First-principles data

According to PET-MAD-S 1.6 (machine-learned potential), NaNbS2 (P63/mmc, No. 194) has a conventional cell volume (Z = 2) of 142.9 Å³. According to DFT-PBE, CoRh (P4/mmm, No. 123) has a conventional cell volume (Z = 3) of 75.76 Å³. According to DFT-HSE06, Zn3(PO4)2 (C2/c, No. 15) has a conventional cell volume of 741.0 Å³, a number of atoms in the cell of 52 and a volume per atom of 14.25 Å³. At the DFT-r2SCAN level, EuGe2-type CaSi2 shows a conventional cell volume (Z = 1) of 64.23 Å³. At the PET-OMat-S (machine-learned potential) level, WHf2SiO8 (Imm2, No. 44) shows a conventional cell volume (Z = 2) of 272.5 Å³. According to PET-OMat-S (machine-learned potential), LuNi4Sn (Cmmm) has a conventional cell volume of 179.0 Å³ and a number of atoms in the cell of 12. At the DFT-PBE level, L21 ZnCo2Ge shows a conventional cell volume (16 atoms) of 189.6 Å³. At the DFT-PBEsol level, TaIr6Ni2 (C2/m, No. 12) shows a conventional cell volume (18 atoms) of 246.1 Å³ and a volume per atom of 13.67 Å³. According to DFT-r2SCAN, Sc3Ru (I-42m, No. 121) has a conventional cell volume of 663.7 Å³ and a number of atoms in the cell of 32. At the DFT-PBE level, antiperovskite La3InN (Pm-3m, No. 221) shows a conventional cell volume of 135.8 Å³, a number of formula units Z of 1 and a volume per atom of 27.16 Å³. At the SevenNet-l3i5 (machine-learned potential) level, CuAlTe2 (I-42d) shows a conventional cell volume (16 atoms) of 447.6 Å³. According to DFT (LDA), RhSi2 (Fm-3m, No. 225) has a conventional cell volume of 176.0 Å³, a number of atoms in the cell of 12 and a volume per atom of 14.66 Å³. According to MACE-MPA-0 (machine-learned potential), Ag2Ni2Cd3Sn3 (Pm, No. 6) has a conventional cell volume (10 atoms) of 205.8 Å³. At the rigid-ion Morse (force field) level, Li2SrSiO4 (P3121, No. 152) shows a conventional cell volume (24 atoms) of 279.8 Å³. According to DFT-r2SCAN, Li2WO4 (C2, No. 5) has a conventional cell volume of 380.0 Å³ and a number of atoms in the cell of 28. According to r²SCAN+U, CaLaFeMoO6 (Pc) has a conventional cell volume (Z = 2) of 243.6 Å³.